* wurtzite aluminum nitride (No. 186), magnesium–vacancy complex (Mg_Al–Vac_Al): r2SCAN (remark: Mg_Al–v_Al can rearrange into a lower defect) transition level above valence band (0/-1) 0.85 eV, transition level above valence band (-1/-2) 1.81 eV, transition level above valence band (-2/-3) 2.42 eV
* AgNbO3/KTa0.25Nb0.75O3 interface on a (001) AgNbO3 substrate: a dielectric-dependent hybrid+SOC hole barrier from the first layer into the second 0.834 eV, theoretical first layer's gap 2.26 eV, theoretical second layer's gap 3.10 eV
* MgSc14Hf (P4/mmm), neutral Sc interstitial, 32-atom cell, from the pure elements: HSE06 (remark: doubtful: it includes the strain energy of another functional's geometry) formation energy 2.09 eV
* Li3VSe4 (No. 215): r2SCAN volume 29.1 Å³ per atom